Calculated properties

CdSnTe2 (P3m1) by r2SCAN+rVV10 => enthalpy of formation -0.4 eV atom⁻¹
Na3HF2 (Immm) by HSE06 (remark: doubtful: it includes the strain energy of another functional's geometry) => enthalpy of formation -2.0 eV atom⁻¹
C20H28CoN4O12 (P-1) by r2SCAN+rVV10 => enthalpy of formation -0.5 eV atom⁻¹
BaMo3Te3 (P6_3/m) by r²SCAN => enthalpy of formation -0.7 eV atom⁻¹
Sr2Sc2O5 (Pnma) by r²SCAN => enthalpy of formation -3.3 eV atom⁻¹
CrFeNi2 (I-4m2) by r²SCAN => enthalpy of formation 0.0 eV atom⁻¹
BiSbS2O2 (Cmcm) by WC (remark: doubtful: it includes the strain energy of another functional's geometry) => enthalpy of formation -0.8 eV atom⁻¹
MgTlO6Cl (P312) by revTPSS => enthalpy of formation -0.3 eV atom⁻¹
V6O13 (C2/m) by PBE+D3 => enthalpy of formation -2.3 eV atom⁻¹; vs lab value: formation enthalpy = -4456 kJ/mol, or -2.4307 eV/atom (298 K)
CsCuS6 (P-1) by r²SCAN => enthalpy of formation -0.4 eV atom⁻¹
CsNiBr3 (P6_3/mmc) by r2SCAN+U+rVV10 => enthalpy of formation -1.3 eV atom⁻¹
Na8Sb2Se (Immm) by r2SCAN+rVV10 => enthalpy of formation -0.7 eV atom⁻¹